3R-AgScO2
functional: r2SCAN+rVV10
mass density: 5.63 g/cm³
energy relative to competing phases: -24 meV per atom
E_coh per atom: 5.80 eV atom⁻¹

WSeTe, two-dimensional crystal, 180°-twisted bilayer, Te-on-Se stacking
functional: PBE+D3(BJ)
interlayer binding energy of the bilayer: 0.390 J/m2

LiPbBr3 (Cmcm)
functional: HSE
theoretical E_g: 4.08 eV

CuZnI3 (Cm)
functional: r2SCAN+rVV10
shear modulus: 12 GPa
Young's modulus: 30 GPa

Ge2SiC3 (Cm), (010) surface plane, d_slab = 6.4 Å
functional: HSE
theoretical E_g: 0.67 eV

LuVS4 (I41/amd)
functional: GGA-PBEsol
min. optical phonon freq. at Γ (imag. as negative): -47.15 cm⁻¹

CdI2-type HfSe2, two-dimensional crystal, 5L
functional: PBE+D3(BJ)
cleavage energy E_cl: 0.49 J/m2

CoNi3Si8 (Pm-3m), Zn_Ni, substituted fraction x = 1/6
functional: GGA-PBEsol
substitution energy: 3.21 eV